According to r2SCAN+rVV10, TlHgAsS₃ (space group #64) (temp. 300 K) has a phonon frequency at which cumulative κ_lat reaches 50% of the total of 22 1/cm and a phonon frequency at which cumulative κ_lat reaches 90% of the total of 108 1/cm. According to DFT-r2SCAN, itsiite (Ba₂CaSi₄B₂O₁₄) (temp. 300 K) has a phonon frequency at which cumulative κ_lat reaches 50% of the total of 54 1/cm. At the DFT-r2SCAN level, cubic cadmium(II) fluoride (temp. 300 K) shows a phonon frequency at which cumulative κ_lat reaches 50% of the total of 99 1/cm and a phonon frequency at which cumulative κ_lat reaches 90% of the total of 262 1/cm. According to DFT-r2SCAN, CuSi₂P₃ (space group #9) (temp. 600 K) has a phonon frequency at which cumulative κ_lat reaches 50% of the total of 50 1/cm and a phonon frequency at which cumulative κ_lat reaches 90% of the total of 131 1/cm. At the DFT-r2SCAN level, LiCu₂AsS₄ (space group #121) (temp. 300 K) shows a phonon frequency at which cumulative κ_lat reaches 50% of the total of 39 1/cm and a phonon frequency at which cumulative κ_lat reaches 90% of the total of 68 1/cm. According to r2SCAN+U, KLiMn2Si4O12 (space group C2/m) (at 300 K) has a phonon frequency at which cumulative κ_lat reaches 50% of the total of 139 1/cm and a phonon frequency at which cumulative κ_lat reaches 90% of the total of 323 1/cm. According to r2SCAN+U, Cr₂MoSiO₆ (space group #1) (temp. 600 K) has a phonon frequency at which cumulative κ_lat reaches 50% of the total of 92 1/cm and a phonon frequency at which cumulative κ_lat reaches 90% of the total of 210 1/cm. According to r2SCAN+U, ZnNi₃O₇ (space group #148) (temp. 600 K) has a phonon frequency at which cumulative κ_lat reaches 50% of the total of 83 1/cm and a phonon frequency at which cumulative κ_lat reaches 90% of the total of 226 1/cm. According to r2SCAN+U, ZnNiPtO₄ (space group #74) (temp. 600 K) has a phonon frequency at which cumulative κ_lat reaches 50% of the total of 59 1/cm and a phonon frequency at which cumulative κ_lat reaches 90% of the total of 133 1/cm. At the DFT-r2SCAN level, Y₂BiIrO₈ (space group #65) (temp. 600 K) shows a phonon frequency at which cumulative κ_lat reaches 50% of the total of 67 1/cm and a phonon frequency at which cumulative κ_lat reaches 90% of the total of 177 1/cm. At the DFT-r2SCAN level, thortveitite-type YbDS (temp. 300 K) shows a phonon frequency at which cumulative κ_lat reaches 50% of the total of 58 1/cm and a phonon frequency at which cumulative κ_lat reaches 90% of the total of 173 1/cm. At the DFT-r2SCAN level, Cu2InBSe4 (space group I-4) (at 300 K) shows a phonon frequency at which cumulative κ_lat reaches 50% of the total of 33 1/cm and a phonon frequency at which cumulative κ_lat reaches 90% of the total of 67 1/cm.